| crystal | symmetry | case | method | remark | result |
|---|---|---|---|---|---|
| AgIrO3 | Pn-3 | - | r²SCAN | - | average volume per atom 13 A^3/atom |
| GaSn3S7 (gallium tin sulfide) | R-3, #148 | - | r²SCAN+rVV10 | - | K0 38 GPa |
| Y3Ni2Rh2Si4 (yttrium nickel rhodium silicide) | Immm, #71 | - | r²SCAN | - | Y 4d partial density of states at the Fermi level per eV per Y atom 0.59; Ni 3d partial density of states at the Fermi level per eV per Ni atom 0.41; Rh 4d partial density of states at the Fermi level per eV per Rh atom 0.22; Si 3p partial density of states at the Fermi level per eV per Si atom 0.29 |
| yttrium orthoaluminate | R-3c, #167 | n-type carriers | HSE06 + SOC | - | (PF/τ)_max (300 K) 13 ×10¹⁰ W/(m K² s); (PF/τ)_max (600 K) 31 ×10¹⁰ W/(m K² s); (PF/τ)_max (900 K) 55 ×10¹⁰ W/(m K² s) |
| Nb3Se2 (niobium selenide) | I4/mmm, #139 | - | r²SCAN+rVV10 | - | exfoliation energy (E_exf) 29.53 meV/Å² |
| β-gallium(II) sulfide | P63/mmc, #194 | positive charge carriers (holes) | r²SCAN + SOC | - | S at carrier concentration 1e+18 cm⁻³ and T = 300 K 499 uV/K; S at carrier concentration 1e+19 cm⁻³ and T = 300 K 303 uV/K; S at carrier concentration 1e+20 cm⁻³ and T = 300 K 124 uV/K |
| C12H16OSe2 | P-1 | - | r²SCAN+rVV10 | - | average volume per atom 9 A^3/atom |
| hexagonal Mn5Si3 | - | - | r²SCAN | - | manganese 3d occupation number per atom 5.9; occupied Mn 3d band centre relative to EF -2.50 eV; silicon 3p occupation number per atom 3.2; occupied Si 3p band centre relative to EF -4.32 eV |
| amorphous InGaZnO4 | - | O vacancy, mean over sites | r²SCAN | the same calculation in HSE06 failed its lab check; a learned potential made the glass; only 4 of 12 sites gave a value | (2+/+) defect level above the top of the valence band 2.21 eV; (+/0) defect level above the top of the valence band 1.52 eV |
| intermetallic Ca2NiAu3Ga4 | P-4m2, #115 | +1.2% biaxial strain in the (100) plane | MACE-MPA-0 (machine-learned potential) | - | E_strained − E_unstrained 1.404 meV per atom; avg. in-plane stress (+ = tension) 0.903 GPa |
| calcium tungsten oxide | I41/a, #88 | - | r²SCAN | - | second-order elastic constant C16 -18.6 GPa |
| Al2BN2As | P3m1, #156 | - | rSCAN | doubtful: it includes the strain energy of another functional's geometry | formation enthalpy -0.8 eV per atom |